Simulation summary

Compound, Space group, Theory, L*, CIELAB red-green coordinate a*, CIELAB b*, C* (CIELAB color)
yttrium tin selenide YSn₂Se₄, "Cmcm, no. 63", r2SCAN+rVV10, 72, -7, -1, 7
ruthenium gallium germanide Ru₆Ga₅Ge, "Cmmm, no. 65", DFT-r2SCAN, 66, -7, -13, 15
Pd4Au3Bi, I4/mmm, DFT-r2SCAN, 82, -1, 6, 6
Hf2Ru5ZnB2, P4/mbm, DFT-r2SCAN, 73, 1, -3, 3